With PET-OMAD-S (machine-learned potential), we obtain for Sc2In3GaN6 in C2/m a formation enthalpy of -0.60 eV/atom.
Calculations on BaLaCuCoO5 in P4mm with r2SCAN+U yield an E_hull of 0.0 meV/atom and a D_calc of 6.60 g/cc.
Calculations on a neutral missing N atom (VN) in HfZr4N4 in I4/m (N-rich regime) with r²SCAN yield a formation energy of 3.83 eV.
With r²SCAN, we obtain for Na2Li2SeS in P4mm a V/N of 18.7 Å3/atom.
Calculations on UV2Al20 in Fd-3m with r²SCAN yield a D_calc of 3.94 g/cc.
Calculations on Li2CdSnS4 in Pmn21 with r²SCAN yield a Pugh ratio (K/G) of 2.42, a longitudinal acoustic velocity of 4.25 km/s, a transverse speed of sound of 2.19 km/s, a mean sound velocity v_m of 2.46 km/s, a Debye temperature of 258 K and a lower limit of lattice thermal conductivity of 0.60 W m⁻¹ K⁻¹.
Calculations on Nb6Mo5Pd in Immm with r²SCAN yield a mean Bader charge on niobium atoms of 0.69 e, a mean Bader charge on molybdenum atoms of -0.57 e and a mean Bader charge on palladium atoms of -1.26 e.
With r²SCAN, we obtain for La2Pd3ZnSn4 in P-4m2 an interband contribution to ε_2 at 3 eV of 11 and an interband contribution to ε_2 at 5 eV of 8.0.
With r²SCAN, we obtain for KNaNpO3 in P-1 a formation enthalpy of -2.65 eV/atom.
With r²SCAN, we obtain for LaHfAuAs3 in P21/m an As 4s electron count per atom (filled states) of 1.6, a barycentre of the filled part of the As 4s band referenced to the Fermi energy of -10.57 eV, an As 4p electron count per atom (filled states) of 3.7 and a barycentre of the filled part of the As 4p band referenced to the Fermi energy of -2.39 eV.
With PET-MAD-S 1.6 (machine-learned potential), we obtain for Sc3Al2GaN6 in P3m1 a lowest zone-center optical phonon frequency (negative if imaginary) of 78.22 cm-1, a lattice thermal conductivity at 300 K, averaged over x, y and z of 40.12 W m⁻¹ K⁻¹, a κ_L (⊥ c, 300 K) of 49.14 W m⁻¹ K⁻¹, a c-axis component of the lattice thermal conductivity tensor at 300 K of 22.07 W m⁻¹ K⁻¹ and an average lattice thermal conductivity of the isotopically pure crystal at 300 K of 40.50 W m⁻¹ K⁻¹.
With HSE06 with spin–orbit coupling, we obtain for valence-band holes in C10H12O14Y2 in P-1 (remark: The holes are so heavy that they may hop rather than move in bands, which the calculation assumes) a maximum PF/τ at 300 K of 5.4 ×10¹⁰ W/(m K² s), a maximum PF/τ at 600 K of 4.7 ×10¹⁰ W/(m K² s) and a maximum PF/τ at 900 K of 4.1 ×10¹⁰ W/(m K² s).